Computed values

According to DFT-r2SCAN, Ag2SnSb [R-3m, no. 166] (remark: doubtful: it relaxed to a cell whose proportions differ from the given one's by over 8%) has a unit cell volume (hexagonal axes) of 281.5 Å³ and a number of formula units Z of 3.
According to DFT (LDA), GaB2As2Sb [Imm2, no. 44] has a cell volume V (Z = 2) of 210.7 Å³.
At the DFT-r2SCAN level, Zn2Cd3Sn3O8 [C2] shows a volume of the conventional unit cell (32 atoms) of 479.7 Å³.
At the DFT-PBEsol level, MnFe2Ni8 [C2/m, no. 12] shows a conventional cell volume (Z = 2) of 235.7 Å³.
According to DFT-PBEsol, Ir3Ge4 [R-3m, no. 166] has a unit-cell volume (hexagonal axes) of 347.2 Å³ and a number of atoms in the cell of 21.
According to DFT-r2SCAN, Pd6InSb [P-6m2, no. 187] has a cell volume V of 128.4 Å³, a number of formula units Z of 1 and a volume per atom of 16.05 Å³.
According to DFT-PBEsol, RhCo2Pt [I-4m2, no. 119] has a unit cell volume of 100.7 Å³ and a number of atoms in the cell of 8.
According to DFT-r2SCAN, delafossite AgAlO2 [R-3m] has a unit cell volume (hexagonal axes) of 132.1 Å³ and a number of atoms in the cell of 12.
At the SevenNet-l3i5 (machine-learned potential) level, PdTe [R3m] shows a volume of the unit cell (hexagonal axes, 18 atoms) of 419.6 Å³.
According to DFT-PBEsol, Ga4SeS3 [Pm, no. 6] (remark: doubtful) has a conventional cell volume of 184.2 Å³ and a number of formula units Z of 1.
According to HISS, Hf2Ge [I4/mcm, no. 140] has a unit cell volume (12 atoms) of 230.2 Å³ and a volume per atom of 19.18 Å³.
At the DFT-PBE level, LaRu2Si2 [I4/mmm, no. 139] shows a unit cell volume (10 atoms) of 179.4 Å³.
At the HSE06+D3 level, helium (He) [Fm-3m, no. 225] (remark: doubtful: two programs disagree under rVV10) shows a unit cell volume (4 atoms) of 50.75 Å³.
According to HSEsol, fluorite-type lanthanum dihydride [Fm-3m, no. 225] has a conventional cell volume (12 atoms) of 176.6 Å³.
According to GFN1-xTB (tight binding), palladium (Pd) has a unit cell volume (4 atoms) of 63.37 Å³ and a volume per atom of 15.84 Å³.
At the DFT-PBEsol level, La3Mo2WN6 [C2/m, no. 12] (remark: doubtful: it relaxed to a cell whose proportions differ from the given one's by over 8%) shows a cell volume (24 atoms) of 335.7 Å³.
According to PET-OMat-S (machine-learned potential), RuCo4InGa2 [I4/mmm, no. 139] has a conventional cell volume of 412.6 Å³, a number of atoms in the cell of 32 and a volume per atom of 12.89 Å³.
At the DFT-PBEsol level, Sn2PbSiGe4 [Pm, no. 6] shows a unit cell volume of 218.2 Å³ and a number of formula units Z of 1.
At the r2SCAN+rVV10 level, La3TlO [Pm-3m] shows a unit-cell volume of 129.4 Å³ and a number of atoms in the cell of 5.
At the DFT-PBEsol level, AlSnS2 [I4/mcm, no. 140] shows a unit cell volume of 367.8 Å³ and a number of atoms in the cell of 16.
At the DFT-r2SCAN level, MgAl2Se3S [Cm, no. 8] shows a volume of the conventional unit cell (14 atoms) of 342.0 Å³ and a volume per atom of 24.43 Å³.
At the r2SCAN+rVV10 level, Nd4O5Se [P-3m1, no. 164] shows a unit cell volume (Z = 1) of 172.4 Å³.
At the r2SCAN+rVV10 level, Ba2Sb [I4/mmm, no. 139] shows a cell volume V of 511.1 Å³ and a number of atoms in the cell of 12.
At the DFT-r2SCAN level, LaAuIn [P-62m, no. 189] shows a cell volume V (9 atoms) of 229.0 Å³ and a volume per atom of 25.44 Å³.